DFT results

rhombohedral MoS2(0001)/cubic MgAl2O4(111) heterojunction | r2SCAN+rVV10 with HSE06 band edges | valence band offset ΔEv (positive if lower in the substrate): 0.51 eV | conduction band offset ΔEc (positive if lower in the substrate): -5.35 eV